We ran DFT-r2SCAN on CuHgF3 (P-1, No. 2) and found that its electron effective mass m_e* at 12° to [01−1] is 4.2 m_e and its electron effective mass m_e* at 19° to [011] is 5.6 m_e.
When CdCoPuO6 (P-31c, No. 163) is calculated with r2SCAN+U, the m_e* (∥ ab) is 9.8 m_e.
When KUBr6 (Cc, No. 9) is calculated with r2SCAN+rVV10, the m_e* at 7° from the (100) plane normal is 3.2 m_e and the electron effective mass along a direction 7° from [001] is 31 m_e.
We ran DFT-r2SCAN on Cs2U2O7 (C2/m, No. 12) and found that its electron effective mass along a is 2.3 m_e and its m_e* along b is 2.6 m_e.
When KNa4CuO2Te (P4/mmm, No. 123) is calculated with DFT-r2SCAN, the m_e* (∥ ab) is 1.5 m_e and the m_e* along c is 0.47 m_e.
When Sr2Cr(CO3)F5 (P21/c) is calculated with r2SCAN+U, the electron effective mass along a direction 12° from [001] is 23 m_e, the m_e* along b is 36 m_e and the m_e* at 12° from the (100) plane normal is 47 m_e.
We ran DFT-r2SCAN on Tl2CaCdF6 (P4/mmm, No. 123) and found that its m_e* (∥ ab) is 0.76 m_e and its m_e* along c is 0.34 m_e.
We ran r2SCAN+U on MnFe2(PO4)2·2H2O (P-1, No. 2) and found that its electron effective mass along a direction 12° from [001] is 9.8 m_e and its electron effective mass m_e* at 17° from a is 13 m_e.
We ran r2SCAN+rVV10 on Sr2CaIn2As4 (C2/m, No. 12) and found that its m_e* along b is 0.13 m_e, its electron effective mass at 15° from the normal to the ab plane is 0.36 m_e and its electron effective mass m_e* at 15° from a is 2.7 m_e.
When Al2TiBr8 (C2/c, No. 15) is calculated with r2SCAN+U+rVV10, the m_e* along b is 15 m_e.
We ran DFT-r2SCAN on Cd2(OH)3Cl (Pnma) and found that its m_e* along c is 0.38 m_e, its electron effective mass along a is 0.39 m_e and its m_e* along b is 0.39 m_e.
We ran DFT-r2SCAN on Li2ScAlS4 (Imma, No. 74) and found that its m_e* along b is 0.66 m_e, its m_e* along c is 0.85 m_e and its electron effective mass along a is 0.99 m_e.
When Na3Dy2YTe6 (C2/m, No. 12) is calculated with r2SCAN+rVV10, the m_e* along b is 0.40 m_e, the electron effective mass along a is 0.40 m_e and the out-of-plane (⊥ ab) electron effective mass m* is 0.63 m_e.
We ran DFT-r2SCAN on Bi2O3 (Pbcn) and found that its electron effective mass along a is 0.40 m_e, its m_e* along c is 0.53 m_e and its m_e* along b is 1.0 m_e.
We ran DFT-r2SCAN on LaWO4Br (C2/m, No. 12) and found that its electron effective mass along a is 1.5 m_e, its m_e* along b is 1.8 m_e and its out-of-plane (⊥ ab) electron effective mass m* is 2.3 m_e.
When Sr3AtO7 (Cm) is calculated with DFT-r2SCAN, the electron effective mass at 18° from the normal to the ab plane is 0.50 m_e, the m_e* along b is 0.67 m_e and the electron effective mass m_e* at 18° from a is 0.78 m_e.
We ran r2SCAN+rVV10 on Cs4OBr2 (I4/mmm, No. 139) and found that its m_e* (∥ ab) is 0.40 m_e and its m_e* along c is 0.49 m_e.
We ran DFT-r2SCAN on HgMnS2 (R-3m, No. 166) and found that its m_e* (∥ ab) is 0.52 m_e and its m_e* along c is 21 m_e.
When hexagonal SrAl2O4 (P63, No. 173) is calculated with DFT-r2SCAN, the m_e* (∥ ab) is 0.44 m_e and the m_e* along c is 0.44 m_e.
When Mg2AsH (P21/m, No. 11) is calculated with DFT-r2SCAN, the m_e* along b is 0.34 m_e, the electron effective mass along a direction 14° from [001] is 0.35 m_e and the m_e* at 14° from the (100) plane normal is 0.70 m_e.
When Ag3Bi3TiSe8 (R-3m) is calculated with r2SCAN+rVV10, the m_e* (∥ ab) is 1.8 m_e and the m_e* along c is 1.4 m_e.
When Y2RuO6 (P21/c, No. 14) is calculated with DFT-r2SCAN, the electron effective mass along a direction 3° from [001] is 0.95 m_e, the m_e* along b is 2.1 m_e and the m_e* at 3° from the (100) plane normal is 3.3 m_e.
When LaPr2SmO4Se3 (Amm2, No. 38) is calculated with DFT-r2SCAN, the electron effective mass along a is 0.12 m_e, the m_e* along b is 1.8 m_e and the m_e* along c is 3.2 m_e.
We ran DFT-r2SCAN on Sr4PbO5 (I4) and found that its m_e* (∥ ab) is 0.84 m_e and its m_e* along c is 0.75 m_e.
We ran r2SCAN+rVV10 on PdBr3 (C2/c) and found that its m_e* along b is 0.48 m_e, its electron effective mass m_e* at 5° to [101] is 0.54 m_e and its electron effective mass m_e* at 24° from a is 1.3 m_e.
When Cs2RbAlAs2 (Ibam, No. 72) is calculated with r2SCAN+rVV10, the electron effective mass along a is 0.17 m_e, the m_e* along b is 0.25 m_e and the m_e* along c is 0.28 m_e.
When β′-LiNiPO4 is calculated with r2SCAN+U, the electron effective mass along a is 1.8 m_e and the m_e* along c is 4.8 m_e.
We ran r2SCAN+rVV10 on Ca(SCN)2·4H2O (P3221, No. 154) and found that its m_e* (∥ ab) is 0.99 m_e and its m_e* along c is 0.61 m_e.
When KAlSiS4 (I-4) is calculated with r2SCAN+rVV10, the m_e* (∥ ab) is 1.9 m_e and the m_e* along c is 3.3 m_e.
We ran r2SCAN+rVV10 on KSnSb (P63mc, No. 186) and found that its m_e* (∥ ab) is 0.22 m_e and its m_e* along c is 0.50 m_e.
When Zr6CBr12 (R-3, No. 148) is calculated with r2SCAN+rVV10, the m_e* (∥ ab) is 2.1 m_e and the m_e* along c is 3.3 m_e.
When Ag2PbFeF8 (P2/m, No. 10) is calculated with r2SCAN+U, the m_e* along b is 1.5 m_e, the out-of-plane (⊥ ab) electron effective mass m* is 9.8 m_e and the electron effective mass along a is 18 m_e.